formula	space group	case	theory	lattice thermal conductivity within one 100 nm grain (a) [W/(m K)]	lattice thermal conductivity within one 100 nm grain (b) [W/(m K)]	lattice thermal conductivity within one 100 nm grain (c) [W/(m K)]
Cs2AgTaS4	Fddd	at 300 K	r2SCAN+rVV10	0.67	0.29	0.28
Nb2NiSe2S4	C2/m, no. 12	for T = 300 K	r2SCAN+rVV10	1.1	17	5.7
ferric selenite (Fe2(SeO3)3)	P6_3/m, no. 176	for T = 600 K	r2SCAN+U	0.88	0.88	2.5
Mg4SnSi (magnesium tin silicide)	R-3m, no. 166	for T = 600 K	r2SCAN	2.2	2.2	1.6
BaGeTeO6	P-6c2, no. 188	for T = 300 K	r2SCAN	7.6	7.6	3.4
SrFe2O4 (strontium iron oxide)	P2_1/m, no. 11	for T = 300 K	r2SCAN+U	5.8	5.4	3.2
Sr6BiAl(BO3)6	R-3, no. 148	for T = 300 K	r2SCAN	1.3	1.3	1.5
InGeO3	P-31m	at 300 K	r2SCAN	9.3	9.3	4.9
phenacite (beryllium silicate)	-	for T = 300 K	r2SCAN	18	18	35
Li2Nb2SeS3	P3m1, no. 156	for T = 300 K	r2SCAN	10	10	0.85
K3ZrIr2O9	P63/mmc	at 600 K	r2SCAN	1.6	1.6	2.0
Al2GeTe	I-42d, no. 122	for T = 300 K	r2SCAN+rVV10	7.9	7.9	7.3